We ran r2SCAN+U on rhombohedral CeCrB2O6 (R-3) and found that its centroid of the Ce-projected phonon DOS is 116 cm⁻¹, its centroid of the Cr-projected phonon DOS is 320 cm⁻¹, its centroid of the B-projected phonon DOS is 896 cm⁻¹ and its centroid of the O-projected phonon DOS is 501 cm⁻¹.
We ran r²SCAN on V2C (P-3m1) and found that its centroid of the V-projected phonon DOS is 283 cm⁻¹ and its centroid of the C-projected phonon DOS is 650 cm⁻¹.
We ran r²SCAN on cubic Cr2ZnSe2S2 (F-43m) and found that its centroid of the Zn-projected phonon DOS is 149 cm⁻¹, its centroid of the Cr-projected phonon DOS is 230 cm⁻¹, its centroid of the Se-projected phonon DOS is 172 cm⁻¹ and its centroid of the S-projected phonon DOS is 268 cm⁻¹.
When hR24-tungsten triboride is calculated with r²SCAN, the centroid of the W-projected phonon DOS is 179 cm⁻¹ and the centroid of the B-projected phonon DOS is 680 cm⁻¹.